Computed values

Within DFT-r2SCAN, Cu6 Ti3 Zr4 (R-3m) is found to have a crystallographic density Dx of 7.13 g/cm3, a cohesive energy of 4.75 eV per atom and a total DOS at the Fermi energy of 0.758 per eV per atom.
Within DFT-r2SCAN, C1 Mn1 N2 (P63/mmc) is found to have a crystallographic density Dx of 3.47 g/cm3, an energy relative to the most stable decomposition products of -9 meV per atom and a cohesive energy of 5.41 eV per atom.
Within r2SCAN+U+rVV10, Cl4 Co1 Cr1 (P21212) is found to have a crystallographic density Dx of 3.34 g/cm3 and an energy relative to the most stable decomposition products of 45 meV per atom.
CSCl6 (P-1) was studied in r2SCAN+D4, where its crystallographic density Dx equals 2.03 g/cm3.
Within DFT-PBE, Li8 Pb5 (I4/mmm) is found to have a crystallographic density Dx of 6.61 g/cm3, an energy relative to the most stable decomposition products of 9 meV per atom, a cohesive energy of 2.42 eV per atom and a total DOS at the Fermi energy of 0.30 per eV per atom.
Within DFT-r2SCAN, Ba1 Pd2 Si2 (I4/mmm) is found to have a crystallographic density Dx of 6.23 g/cm3, an energy relative to the most stable decomposition products of 88 meV per atom, a cohesive energy of 4.60 eV per atom and a total DOS at the Fermi energy of 0.48 per eV per atom.
Within DFT-PBE, N3 Sc4 Sn1 (P3m1) is found to have a crystallographic density Dx of 4.96 g/cm3, an energy relative to the most stable decomposition products of -4 meV per atom, a cohesive energy of 6.02 eV per atom and a total DOS at the Fermi energy of 0.22 per eV per atom.
Within r2SCAN+U, CoScF6 (P-1) is found to have a crystallographic density Dx of 3.39 g/cm3 and an energy relative to the most stable decomposition products of 13 meV per atom.
Within r2SCAN+D4, Al1 Bi3 O6 (R3) is found to have a crystallographic density Dx of 8.91 g/cm3 and an energy relative to the most stable decomposition products of 163 meV per atom.
Within r2SCAN+U, MnO(OH) (P21) is found to have a crystallographic density Dx of 4.36 g/cm3. When MnO(OH) (manganite (γ), P21/c) is measured, the density is 4.3 g/cm³.
Within DFT-r2SCAN, B1 Be7 P3 (Amm2) is found to have a crystallographic density Dx of 2.28 g/cm3, a cohesive energy of 4.12 eV per atom and a total DOS at the Fermi energy of 0.009 per eV per atom.
I6 La1 Th1 (R3) was studied in vdW-DF3-opt2, where its crystallographic density Dx equals 5.45 g/cm3, its energy relative to the most stable decomposition products equals 127 meV per atom and its total DOS at the Fermi energy equals 0.93 per eV per atom.
AgPbTeF (P4/nmm) was studied in r2SCAN+rVV10, where its crystallographic density Dx equals 8.64 g/cm3, its energy relative to the most stable decomposition products equals 18 meV per atom and its cohesive energy equals 3.52 eV per atom.
Cd1 Li1 Sb1 (F-43m) was studied in r2SCAN+rVV10, where its crystallographic density Dx equals 5.57 g/cm3 and its cohesive energy equals 2.29 eV per atom.
Ba8 Pt3 (R-3) was studied in DFT-r2SCAN, where its crystallographic density Dx equals 5.61 g/cm3, its energy relative to the most stable decomposition products equals 77 meV per atom, its cohesive energy equals 3.57 eV per atom and its total DOS at the Fermi energy equals 0.71 per eV per atom.
K3 S2 Se1 (Immm) was studied in r2SCAN+rVV10, where its crystallographic density Dx equals 2.17 g/cm3, its energy relative to the most stable decomposition products equals 36 meV per atom and its cohesive energy equals 3.02 eV per atom.
Br4 Fe2 O1 (C2/m) was studied in r2SCAN+U+rVV10, where its crystallographic density Dx equals 3.67 g/cm3 and its energy relative to the most stable decomposition products equals 139 meV per atom.
ordered Ti0.75Zr0.25N (P-6m2) was studied in DFT-PBEsol, where its crystallographic density Dx equals 6.083 g/cm3, its average distance from each atom to its closest neighbor equals 2.139 angstrom, its a equals 2.978 angstrom, its cell parameter along the c axis equals 10.33 angstrom and its mean distance d_avg of the 6 nearest atoms from the Ti site equals 2.128 angstrom.
LiMgPdSn-type MnFeCoGa was studied in DFT-r2SCAN, where its crystallographic density Dx equals 8.19 g/cm3, its energy relative to the most stable decomposition products equals 156 meV per atom, its cohesive energy equals 3.94 eV per atom and its total DOS at the Fermi energy equals 0.44 per eV per atom.
Br1 Cl1 O1 V1 (C2) was studied in r2SCAN+rVV10, where its crystallographic density Dx equals 3.80 g/cm3, its energy relative to the most stable decomposition products equals 1 meV per atom and its cohesive energy equals 4.46 eV per atom.
Within r2SCAN+rVV10, Li1 N2 Nb1 (Fdd2) is found to have a crystallographic density Dx of 5.27 g/cm3, an energy relative to the most stable decomposition products of -36 meV per atom and a cohesive energy of 5.68 eV per atom.
Within DFT-PBEsol, AuSn3Sb6 (R-3m) is found to have a crystallographic density Dx of 7.88 g/cm3 and a total DOS at the Fermi energy of 0.42 per eV per atom.
Cu1 F6 Rb2 Rh1 (Fm-3m) was studied in r2SCAN+rVV10, where its crystallographic density Dx equals 5.32 g/cm3 and its cohesive energy equals 4.01 eV per atom.
Ca1 H6 K1 Rh1 (F-43m) was studied in DFT (LDA), where its crystallographic density Dx equals 3.16 g/cm3.